Simulation summary

When the Y-Sc-Ga compound YSc2Ga6 (P6/mmm, #191) is calculated with DFT-r2SCAN, the number of electrons in occupied 4d states per Y atom is 2.3, the mean energy of the filled yttrium 4d states measured from the Fermi level is -2.56 eV, the number of electrons in occupied 3d states per Sc atom is 1.9, the mean energy of the filled scandium 3d states measured from the Fermi level is -1.79 eV, the number of electrons in occupied 4s states per Ga atom is 1.0 and the mean energy of the filled gallium 4s states measured from the Fermi level is -7.54 eV.

We ran DFT-r2SCAN on Ni3PtN (nickel platinum nitride) (Pm-3m, #221) and found that its number of electrons in occupied 3d states per Ni atom is 8.6, its mean energy of the filled nickel 3d states measured from the Fermi level is -1.92 eV, its number of electrons in occupied 5d states per Pt atom is 9.2, its mean energy of the filled platinum 5d states measured from the Fermi level is -2.88 eV, its number of electrons in occupied 2p states per N atom is 4.3 and its mean energy of the filled nitrogen 2p states measured from the Fermi level is -6.39 eV.